DFT results

HSE06+D3(BJ) predicts that AsCl2Br (space group P1) has a cell volume V of 126.2 Å³, a number of formula units Z of 1 and a volume per atom of 31.54 Å³.

r²SCAN+rVV10 gives BaRhH2 (space group Cmcm) a conventional cell volume of 275.0 Å³ and a number of atoms in the cell of 16.